1. hexagonal Li₂Be₂PAs (P-6m2): N12 cell volume V 82.43 Å³, number of atoms in the cell 6
2. rhombohedral cesium dysprosium telluride CsDyTe₂ (R-3m): HSE06 hybrid DFT cell volume V (hexagonal axes) 475.4 Å³, number of atoms in the cell 12, volume per atom 39.62 Å³
3. tetragonal Sc-Ga-Sn compound Sc₂GaSn₃ (I4₁/amd): DFT (PBEsol) cell volume V (24 atoms) 514.5 Å³
4. monoclinic TaNi₃GeSi₃ (Pm): DFT (PBE) cell volume V 109.9 Å³, number of atoms in the cell 8, volume per atom 13.73 Å³
5. cubic potassium aluminum vanadium oxide K₃Al₂V₃O₁₂ (Ia-3d): r2SCAN meta-GGA cell volume V (160 atoms) 1968 Å³
6. Mo2Pt3Ag3 (Amm2): r2SCAN meta-GGA cell volume V (16 atoms) 256.1 Å³
7. orthorhombic cesium niobium chloride CsNb₂Cl₇ (Fdd2): HSE06 hybrid DFT cell volume V 2314 Å³, number of atoms in the cell 80, volume per atom 28.93 Å³
8. osbornite (titanium nitride): DFT (PBE) cell volume V 76.89 Å³, number of atoms in the cell 8
9. Pd5Al2 (C2/c): r2SCAN meta-GGA cell volume V 409.4 Å³, number of atoms in the cell 28, volume per atom 14.62 Å³
10. tetragonal chromium niobium oxide CrNb₉O₇ (P4/mmm): r2SCANh cell volume V 219.3 Å³, number of atoms in the cell 17, volume per atom 12.90 Å³
11. cubic rubidium calcium gallium fluoride RbCaGaF₆ (F-43m): DFT (PBE) cell volume V (36 atoms) 598.3 Å³
12. hexagonal scandium copper germanide ScCuGe (P-6m2): r2SCAN meta-GGA cell volume V 97.98 Å³, number of formula units Z 2